Crystal	Space group	Functional	Result
cubic intermetallic Li₃Ag	Fm3̄m	PET-OMat-S (machine-learned potential)	unit cell volume 268.5 Å³; number of formula units Z 4; volume per atom 16.78 Å³
monoclinic scandium indium gallium nitride (ScIn₂GaN₄)	C2/m	PBEsol	unit-cell volume 183.9 Å³; number of atoms in the cell 16
cubic IMoS	F4̄3m	r2SCAN	unit cell volume (Z = 16) 1148 Å³
tetragonal radium iron oxide (Ra₃FeO₅)	I4/mcm	r2SCAN	unit-cell volume 673.6 Å³; number of atoms in the cell 36
hexagonal zirconium tungsten nitride (ZrWN₂)	P6̄	PET-MAD-S 1.6 (machine-learned potential)	unit cell volume (Z = 3) 141.2 Å³
tetragonal cesium strontium iodide (Cs₂SrI₄)	I4̄2d	r2SCAN+rVV10	unit-cell volume 1276 Å³; number of atoms in the cell 28
orthorhombic gold lead phosphide (Au₂PbP₂)	Cmcm	r2SCAN	unit cell volume 423.1 Å³; number of atoms in the cell 20
ilmenite cadmium metastannate	-	LDA	unit-cell volume (hexagonal axes) 381.2 Å³; number of atoms in the cell 30; volume per atom 12.71 Å³
hexagonal GeN₃Ti₄	P6₃/mmc	r2SCAN	unit cell volume (Z = 2) 177.4 Å³
trigonal strontium cadmium silicide (SrCd₂Si₂)	P3̄m1	r2SCAN	cell volume (5 atoms) 127.1 Å³
monoclinic AlBP₂	C2/m	PBE	unit cell volume 254.0 Å³; number of atoms in the cell 16
W2MoN3	Immm	LDA	conventional cell volume 117.2 Å³; number of formula units Z 2
cubic intermetallic Co₄Mn₃Fe	Im3̄m	PBEsol	unit cell volume (Z = 2) 177.7 Å³
triclinic GeNiO₅Ru	P1̄	r2SCAN+U	cell volume V (32 atoms) 353.3 Å³
triclinic C₈H₂₀O₄P₂Se₅	P1̄	r2SCAN+rVV10	cell volume 934.4 Å³; number of atoms in the cell 78
Ag2AlBSe4	I-4	PET-OMAD-S (machine-learned potential)	cell volume 340.9 Å³; number of atoms in the cell 16
orthorhombic tin hafnium oxide (SnHfO₄)	Cmmm	PBE	volume of the conventional unit cell (12 atoms) 152.6 Å³
rhombohedral sodium metaniobate	R3c	PET-OMat-S (machine-learned potential)	cell volume (hexagonal axes) 377.7 Å³; number of atoms in the cell 30; volume per atom 12.59 Å³
hexagonal LaScO₃ (lanthanum scandium oxide)	P6₃/mmc	r2SCAN+D3(BJ)	unit cell volume 149.6 Å³; number of atoms in the cell 10
monoclinic MgS₂Sc₂Se₂	C2	LDA	conventional cell volume (Z = 2) 353.7 Å³
rhombohedral intermetallic Sc₆Cu₆Be₁₄Zn₃	R3̄m	r2SCAN	conventional cell volume (hexagonal axes) 1065 Å³; number of formula units Z 3
tetragonal cesium cadmium bromide (Cs₃CdBr₅)	I4/mcm	r2SCAN+rVV10	unit-cell volume (36 atoms) 1404 Å³
trigonal Ba₃Se₂Te	P3̄m1	r2SCAN	conventional cell volume (6 atoms) 234.2 Å³
tetragonal silver copper gallium oxide (AgCu₂GaO₄)	I4̄2m	r2SCAN	unit-cell volume (16 atoms) 185.0 Å³
CsSc3Te4	P-3m1	PBEsol	cell volume (Z = 1) 236.6 Å³
monoclinic CdCu₂Se₃SiTe	Cm	PBEsol	unit cell volume (16 atoms) 372.1 Å³
orthorhombic lead lutetium copper selenide (PbLuCuSe₃)	Cmcm	r2SCAN+rVV10	unit cell volume 554.2 Å³; number of formula units Z 4
rhombohedral Ge₄Se₃Te	R3m	r2SCAN+rVV10	unit cell volume (hexagonal axes) 586.6 Å³; number of formula units Z 3
rhombohedral intermetallic Zr₂Mo₃Ir	R3̄m	mBEEF	unit-cell volume (hexagonal axes) 313.5 Å³; number of atoms in the cell 18; volume per atom 17.42 Å³
tetragonal In₂LiSbSe₂	I4̄m2	r2SCAN+rVV10	volume of the conventional unit cell 343.2 Å³; number of formula units Z 2
hexagonal intermetallic Ru₃Ni	P6̄m2	PBEsol	cell volume 50.88 Å³; number of atoms in the cell 4
orthorhombic La₂OSe₂	Pnma	MACE-MPA-0+D3(BJ) (machine-learned potential)	unit cell volume (20 atoms) 482.8 Å³